DFT results

r2SCAN+rVV10 run on Fm-3m Au(111) on R-3c AlF3(01-12) finished: minimum interfacial distance = 2.72 Å, dipole-induced potential shift at the interface = 0.103 eV
r2SCAN+rVV10 run on Fm-3m Pd(110) on Pbam Pb3O4(100) finished: minimum interfacial distance = 2.03 Å, dipole-induced potential shift at the interface = -0.202 eV
r2SCAN+rVV10 run on Pm-3m ZrIr3(110) on P213 RuSi(110) finished: minimum interfacial distance = 2.38 Å, dipole-induced potential shift at the interface = -0.44 eV
r2SCAN+rVV10 run on Pm3̄m ErMg (100)/Pnma GeS (100) stack, coincidence cell 2 finished: minimum interfacial distance = 2.53 Å, dipole-induced potential shift at the interface = -0.804 eV
r2SCAN+rVV10 run on Fd3̄m MgAl₂O₄ (100)/I4̄2m Cu₂CdGeSe₄ (001) stack finished: minimum interfacial distance = 1.89 Å
r2SCAN+rVV10 run on Im3̄m Ta (100)/R3̄m CuAlO₂ (011̄2) stack finished: minimum interfacial distance = 2.05 Å, dipole-induced potential shift at the interface = 0.307 eV
r2SCAN+rVV10 run on I4₁/amd Mo₂N (100)/P6₃/mmc Li₃P (101̄0) stack finished: minimum interfacial distance = 1.84 Å, dipole-induced potential shift at the interface = 2.34 eV
r2SCAN+rVV10 run on Fm3̄m Ag (111)/P4₁2₁2 SiO₂ (101) stack finished: minimum interfacial distance = 2.25 Å, dipole-induced potential shift at the interface = -2.87 eV
r2SCAN+rVV10 run on Pnnm Pd₂B (101)/I4̄2d CuAlS₂ (101) stack finished: minimum interfacial distance = 1.99 Å, dipole-induced potential shift at the interface = 0.13 eV
r2SCAN+rVV10 run on P4/mmm PdHg (101)/P4₂/mnm TiO₂ (110) stack finished: minimum interfacial distance = 2.29 Å, dipole-induced potential shift at the interface = -0.47 eV
r2SCAN+rVV10 run on Pnma HfSi (001)/P2₁/c HfO₂ (101̄) stack, coincidence cell 2 finished: minimum interfacial distance = 2.14 Å, dipole-induced potential shift at the interface = 0.921 eV
r2SCAN+rVV10 run on P6̄m2 MoP (101̄1)/P4̄m2 CdZnTe₂ (100) [zincblende (110)] stack finished: minimum interfacial distance = 2.66 Å, dipole-induced potential shift at the interface = -0.62 eV
r2SCAN+rVV10 run on P6/mmm YCo5(11-21) on Pbcn AlTaO4(010) finished: minimum interfacial distance = 2.16 Å, dipole-induced potential shift at the interface = 0.450 eV
r2SCAN+rVV10 run on I4̄2d SiO₂ (100)/F4̄3m CdS (110) stack finished: minimum interfacial distance = 2.13 Å
r2SCAN+rVV10 run on Fm3̄m Cu (110)/R3̄ ZnSnF₆ (011̄2) stack finished: minimum interfacial distance = 2.04 Å, dipole-induced potential shift at the interface = -1.24 eV
r2SCAN+rVV10 run on Pnma Mg₂SiO₄ (101)/Fd3̄m MgAl₂O₄ (100) stack, coincidence cell 2 finished: minimum interfacial distance = 1.75 Å
r2SCAN+rVV10 run on I4/mmm In (101)/Pnma SrCaSn (001) stack finished: minimum interfacial distance = 2.87 Å, dipole-induced potential shift at the interface = 1.37 eV
r2SCAN+rVV10 run on R-3m Bi(0001) on P6322 BaAl2O4(0001) finished: minimum interfacial distance = 2.93 Å, dipole-induced potential shift at the interface = -0.12 eV
r2SCAN+rVV10 run on Fm3̄m Ag (111)/C2/c ZnSiO₃ (100) stack finished: minimum interfacial distance = 2.47 Å, dipole-induced potential shift at the interface = -0.118 eV
r2SCAN+rVV10 run on Pnma NiSi (001)/Pbcn BiVO₄ (010) stack finished: minimum interfacial distance = 1.68 Å, dipole-induced potential shift at the interface = -0.62 eV
r2SCAN+rVV10 run on P4₂/mnm MoO₂ (100)/Pnma NdScO₃ (001) stack finished: minimum interfacial distance = 1.82 Å, dipole-induced potential shift at the interface = 1.91 eV
r2SCAN+rVV10 run on Fm3̄m Co₂MnAl (100)/P6₃/mmc WSe₂ (0001) stack finished: minimum interfacial distance = 2.33 Å, dipole-induced potential shift at the interface = 0.117 eV
r2SCAN+rVV10 run on P42/mnm TaO2(100) on Fm-3m HfO2(110) finished: minimum interfacial distance = 1.89 Å, dipole-induced potential shift at the interface = 2.56 eV
r2SCAN+rVV10 run on Fm3̄m CoSi₂ (111)/Pmc2₁ ScAlN₂ (110) [wurtzite (10-10)] stack finished: minimum interfacial distance = 1.79 Å, dipole-induced potential shift at the interface = 2.79 eV